r2SCAN meta-GGA predicts that Y2CrAgC (P4/mmm) has a d ln M/d ln V of 0.81 and an incompressibility K of 93.1 GPa.
r²SCAN+U predicts that Mn2Si2O7 (Cmcm) has a d ln M/d ln V of 0.11 and an incompressibility K of 86.7 GPa.
r2SCAN meta-GGA gives TiV (P4/nmm) a d ln M/d ln V of 2.92 and an incompressibility K of 104 GPa.
r2SCAN meta-GGA predicts that GdFe₄B (P6/mmm) has a d ln M/d ln V of 0.51 and an incompressibility K of 146 GPa.
r2SCAN meta-GGA gives Ba₃LaO₄ (Pmn2₁) a d ln M/d ln V of -0.55 and an incompressibility K of 52.4 GPa.
r2SCAN meta-GGA gives YFeB2 (Pnma) a d ln M/d ln V of 2.20 and an incompressibility K of 133 GPa.
r2SCAN meta-GGA gives NbCo₄B₂ (Cmmm) a d ln M/d ln V of 1.34 and an incompressibility K of 253 GPa.
r2SCAN meta-GGA predicts that TiMnAs (Pnma) has a d ln M/d ln V of 2.33 and an incompressibility K of 113 GPa.
r2SCAN meta-GGA gives Ba3CaRu2O9 (P63/mmc) a d ln M/d ln V of 0.51 and an incompressibility K of 104 GPa.
r2SCAN meta-GGA predicts that GdIr₂B₂ (Fddd) has a d ln M/d ln V of -0.04 and an incompressibility K of 207 GPa.
r2SCAN meta-GGA predicts that NbCrP (Pnma) has a d ln M/d ln V of 2.05 and an incompressibility K of 211 GPa.
r2SCAN meta-GGA predicts that La₃Y₂Mg (P4/mmm) has a d ln M/d ln V of 1.81 and an incompressibility K of 31.4 GPa.
r2SCAN meta-GGA predicts that Mn₂AgAl₃ (P4/mmm) has a d ln M/d ln V of 1.08 and an incompressibility K of 101 GPa.
r2SCAN meta-GGA predicts that Ti₂Zn₂Al (Cmmm) has a d ln M/d ln V of 0.92 and an incompressibility K of 115 GPa.
r2SCAN meta-GGA gives Hf₃Zr₃FeAl₂ (P-62m) a d ln M/d ln V of 4.12.
r2SCAN meta-GGA gives Zr₃Co₂ (C2/m) a d ln M/d ln V of 3.28.